Compound, Symmetry, Method, Result
Ca2GaNi4P3, P-4m2, r²SCAN, interband contribution to ε2 at 3 eV 6.4; interband contribution to ε2 at 5 eV 8.4
AlGa3Zn3, P63/m, r²SCAN, interband contribution to ε2 at 0.5 eV 372; interband contribution to ε2 at 0.75 eV 158; interband contribution to ε2 at 1 eV 77; interband contribution to ε2 at 1.25 eV 41; interband contribution to ε2 at 1.5 eV 24; interband contribution to ε2 at 2 eV 10
AgMg5Pt2, Pbam, r²SCAN, interband contribution to ε2 at 0.5 eV 146; interband contribution to ε2 at 0.75 eV 84; interband contribution to ε2 at 1 eV 54; interband contribution to ε2 at 1.25 eV 30; interband contribution to ε2 at 1.5 eV 19; interband contribution to ε2 at 2 eV 8.2
Zr6C2NS3, C2/m, r²SCAN, interband contribution to ε2 at 0.5 eV 33; interband contribution to ε2 at 0.75 eV 29; interband contribution to ε2 at 1 eV 19; interband contribution to ε2 at 1.25 eV 14; interband contribution to ε2 at 1.5 eV 12; interband contribution to ε2 at 2 eV 8.5
CaLaIrGe2, C2/m, r²SCAN, interband contribution to ε2 at 3 eV 10; interband contribution to ε2 at 5 eV 8.6
N2Sn3Sr7, Cmmm, r²SCAN, interband contribution to ε2 at 3 eV 11; interband contribution to ε2 at 5 eV 4.9
Ba2Bi6Zn, C2/m, r²SCAN+rVV10, interband contribution to ε2 at 3 eV 10; interband contribution to ε2 at 5 eV 5.6
CaAgZn2Ga2, P-3m1, r²SCAN, interband contribution to ε2 at 3 eV 14; interband contribution to ε2 at 5 eV 4.9